hexagonal Ti5As3 (P63/mcm) / DFT (r2SCAN) / unit cell volume: 253.8 Å³ / number of formula units Z: 2
cubic Rh3ZrC (Pm-3m) / DFT (PBE) / unit cell volume: 70.15 Å³ / number of atoms in the cell: 5
tetragonal BiNi2V (I4/mmm) / DFT (r2SCAN) / unit cell volume: 281.9 Å³ / number of atoms in the cell: 16 / volume per atom: 17.62 Å³
CdPbAsSb (Cc) / DFT (r2SCAN) / unit cell volume: 530.8 Å³ / number of atoms in the cell: 16